First-principles data

According to r2SCAN+U, Ca3Ni3PdO8 in R-3m has a constant-volume specific heat (Cv, 298 K) of 0.559 J g⁻¹ K⁻¹.
According to r²SCAN, CaLaGaO4 in Pnma has a constant-volume specific heat (Cv, 298 K) of 0.451 J g⁻¹ K⁻¹.
At the r2SCAN+rVV10 level, Fe(C4H4N8)(SCN)2·2H2O in P-1 shows a constant-volume specific heat (Cv, 298 K) of 0.907 J g⁻¹ K⁻¹.
According to r²SCAN, BaSn4P6O24 in R-3 has a constant-volume specific heat (Cv, 298 K) of 0.480 J g⁻¹ K⁻¹.
According to r²SCAN, Na3B3O7H2 in Pnma has a constant-volume specific heat (Cv, 298 K) of 0.996 J g⁻¹ K⁻¹.